* CaGeSeO6 (P-31c): r²SCAN electron density-of-states effective mass 0.63 m_0, conduction-band effective DOS at 300 K 1.3e+19 cm⁻³, energy separation to the next conduction band 0.38 eV, effective mass (holes) 8.3 m_0, DOS effective mass m*_DOS (holes) 24 m_0, effective density of states in the valence band at 300 K 2.9e+21 cm⁻³